{"formula": "AlCo₃Y₂", "sg": "P6₃/mmc", "xc": "r2SCAN", "formation energy [eV/atom]": -0.22}
{"formula": "MgNOTa", "sg": "P6₃mc", "xc": "r2SCAN", "formation energy [eV/atom]": -1.95}
{"formula": "C₂O₂Rb", "sg": "C2/m", "xc": "r2SCAN", "formation energy [eV/atom]": -1.11}
{"formula": "BeF₅Ga", "sg": "C2/c", "xc": "r2SCAN+rVV10", "formation energy [eV/atom]": -3.18}
{"formula": "AcF₆La", "sg": "Pm3̄", "xc": "r2SCAN", "formation energy [eV/atom]": -4.43}
{"formula": "Li2ZrTeO6", "sg": "R3", "xc": "r2SCAN+rVV10", "formation energy [eV/atom]": -2.35}
{"formula": "BrLi₃O", "sg": "Cmcm", "xc": "r2SCAN", "formation energy [eV/atom]": -1.81}
{"formula": "AlBP₂", "sg": "R3m", "xc": "LDA", "formation energy [eV/atom]": -0.25}
{"formula": "CHf₂N₂Ti", "sg": "P3m1", "xc": "PET-OMat-S (machine-learned potential)", "formation energy [eV/atom]": -1.54}
{"formula": "FeGeTa₄", "sg": "P4/mcc", "xc": "r2SCAN", "formation energy [eV/atom]": -0.20}
{"formula": "YGaTe2", "sg": "R-3m", "xc": "r2SCAN+rVV10", "formation energy [eV/atom]": -1.06}
{"formula": "AuCrO₄Rb", "sg": "Cmcm", "xc": "r2SCAN+rVV10", "formation energy [eV/atom]": -1.51}
{"formula": "chalcopyrite BeCN₂", "xc": "r2SCAN", "formation energy [eV/atom]": -0.47}
{"formula": "PtBe", "sg": "Pm-3m", "xc": "r2SCAN", "formation energy [eV/atom]": -0.77}
{"formula": "Li₂O₃Si", "sg": "Cmc2₁", "observed": "formation enthalpy -390 kcal/mol (298 K)", "xc": "r2SCAN", "remark": "doubtful: it includes the strain energy of another functional's geometry", "formation energy [eV/atom]": -2.78}
{"formula": "AgAlS₂", "sg": "R3m", "xc": "r2SCAN+rVV10", "formation energy [eV/atom]": -0.83}